Computed values

[vdW-DF2] hexagonal perovskite Ba5Nb4O15: volume of the unit cell (24 atoms) = 370.3 Å³